Calculated properties

[r2SCAN+U] hexagonal CuFeO₂, (11-20) facet, terminated by CuFeO₂ over CuFeO₂, from the bulk band edges: E_vac − E_CBM = 3.73 eV
[rVV10] ordered HfS₁.₅Te₀.₅ (P3m1): density of states within about 0.2 eV of the Fermi energy = 0.238 states/eV per atom, shear modulus (VRH average) = 18.69 GPa, Young's modulus (Voigt–Reuss–Hill average) = 47.66 GPa, elastic stiffness coefficient c11 = 109.4 GPa, elastic stiffness coefficient c12 = 24.00 GPa, elastic stiffness coefficient c13 = 12.99 GPa
[mBJ] BaLi₄P₂ (R-3m): calculated Eg = 1.47 eV
[r2SCAN+U] CrMnO₄ (C2/m): energy above the convex hull = 85 meV atom⁻¹, D_calc = 3.65 g cm⁻³
[r2SCAN+rVV10] C₁₇H₁₅CdNO₆ (C2/c), self-trapped hole (STH): self-trapping energy = 0.59 eV, trap level above the valence band edge = 1.46 eV, structural distortion energy ΔE_dist = 0.87 eV
[r2SCAN meta-GGA] Ba₃Mo₂O₉ (R-3c): rms displacement of Ba along c at 298 K = 0.122 angstrom, r.m.s. amplitude of thermal vibration of Ba transverse to the c-axis at T = 298 K = 0.101 angstrom, rms displacement of Mo along c at 298 K = 0.094 angstrom, r.m.s. amplitude of thermal vibration of Mo transverse to the c-axis at T = 298 K = 0.103 angstrom, rms displacement of O along c at 298 K = 0.129 angstrom, r.m.s. amplitude of thermal vibration of O transverse to the c-axis at T = 298 K = 0.107 angstrom
[r2SCAN meta-GGA] Chevrel phase Mo₆NpSe₈ (R-3): absolute local spin moment on Np including SOC = 3.59 μ_B
[r2SCAN+rVV10] InP(110) on top of AgInS₂(110), lattice match 2: separation work = 1.38 J m⁻², distance between the closest film and substrate atoms = 2.41 angstrom, potential step due to the interface dipole = -0.37 eV
[r2SCAN meta-GGA] Al₃BN₄ (Cm): atomic volume = 9.3 A^3/atom
[r2SCAN+D3(BJ)] Ba₂GeO₄ (I4/mmm), at the lattice parameters of Ba₂SnO₄: frequency of the lowest Γ-point optical mode (negative values denote imaginary frequencies) = -203.3 cm-1, mean high-frequency relative permittivity = 4.103, directionally averaged long-wavelength refractive index = 2.026, extraordinary minus ordinary refractive index = -0.076 [experiment: unstrained Ba2GeO4 (orthorhombic, Pnma): refractive index 1.87 (at 589 nm, greatest principal value)]
[r2SCAN meta-GGA] CaCo2N2 (P-3m1): D_calc = 5.52 g cm⁻³, decomposition energy (negative if stable) = 137 meV atom⁻¹, cohesive energy = 4.51 eV atom⁻¹, total density of states (TDOS) at EF = 0.55 per eV per atom
[HSE06 hybrid DFT] InAl5SbAs5 (P3m1), at 1 GPa: calculated Eg^dir = 1.374 eV, median photon energy hν for optical transitions = 5.082 eV
[r2SCAN meta-GGA] α-WB (I41/amd): average on-site force constant of W = 318 N/m, average on-site force constant of B = 216 N/m
[HSE06 hybrid DFT] As₄BrKO₆ (P6/mmm): calculated Eg = 4.23 eV
[r2SCAN+rVV10 shifted to the HSE06 gap] NdSe₆Tl₃Y₂ (C2/m): static refractive index n(0) = 2.72, high-frequency relative permittivity = 7.43, n at 589 nm = 2.98, birefringence in the long-wavelength limit = 0.081, Δn(589 nm) = 0.106, E_onset (direct absorption, α = 1/μm) = 2.78 eV
[HSE06 hybrid DFT] SrZnAsI (R-3m): calculated Eg^dir = 1.22 eV, bandgap calculated with spin–orbit coupling (SOC) = 1.10 eV, calculated minimum direct band gap with spin-orbit coupling = 1.10 eV
[r2SCAN meta-GGA] half-Heusler HfRhSb: calculated Eg^dir = 1.93 eV, bandgap calculated with spin–orbit coupling (SOC) = 1.21 eV
[r2SCAN meta-GGA] Mg4NiRh5 (P4/mmm): partial DOS of Ni 3d states at EF per eV and Ni atom = 0.85, partial DOS of Rh 4d states at EF per eV and Rh atom = 0.60
[r2SCAN meta-GGA] P₇Ru₁₂Sc₂ (P-6), Mössbauer signal from 99Ru nuclei: average Mössbauer isomer shift (IS) referenced to ruthenium metal = -0.41 mm/s
[r2SCAN+rVV10] Fr2AgBr5 (I4mm): splitting of the top two valence bands = 0.07 eV
[r2SCAN meta-GGA] ordered CaTa₀.₅Nb₀.₅N₂ (P2/m): total magnetic moment per atom = 0.00 Bohr magnetons per atom
[r2SCAN meta-GGA] half-Heusler BiLaPd, (100) facet (remark: on (100), S next to La and Pd, H to Pd): r2SCAN H₂S* dissociation barrier = 0.10 eV, r2SCAN transition-state energy for H₂S dissociation = -0.467 eV
[r2SCAN meta-GGA] GeIrLiZr (F-43m): lattice thermal conductivity at room temperature, averaged over x, y and z = 9.341 W/mK, average lattice thermal conductivity of the isotopically pure crystal at room temperature = 9.617 W/mK
[HSE06, corrected for spin-orbit coupling] rock-salt INa: calculated Eg = 4.29 eV [experiment: band gap 5.8 eV]
[r2SCAN meta-GGA] C₄OTi₅ (R-3m): λ at the reflectance dip = 740 nm, R at the reflectance dip = 34 %
[HISS] cotunnite HfO₂, Mn incorporated on the Hf sublattice (MnHf), site fraction 1/8 (remark: doubtful: differences from other cells or methods may come from unequal k-meshes, smearings or other settings): maximum spin magnetic moment on a single atom = 2.851 μ_B
[r2SCAN+rVV10] non-crystalline silicon-tellurium (25 at.% Si and 75 at.% Te) (remark: a learned potential made the glass): average Born dynamical charge of silicon = 1.80 e, average Born dynamical charge of tellurium = -0.60 e
[r2SCAN meta-GGA] Mg₄Zn₃ (P6/mmm): absorptive part of the interband relative permittivity at 3 eV = 6.2, absorptive part of the interband relative permittivity at 5 eV = 1.1
[r2SCAN+rVV10] Sr₂In₂O₅(100) on top of monoclinic Ga₂O₃(100): shortest nearest-neighbor distance across the interface = 1.88 angstrom
[r2SCAN meta-GGA] GaMnRhTa (F-43m): total magnetic moment per atom = 0.00 Bohr magnetons per atom
[r2SCAN with hybrid band edges] amorphous B0.9Ga0.1O1.5 on GaN (remark: a learned potential made the glass): VBO (hole barrier) = 2.014 eV
[r2SCAN meta-GGA] Mg₃PtSc₄ (P4/mmm): total magnetic moment per atom = 0.00 Bohr magnetons per atom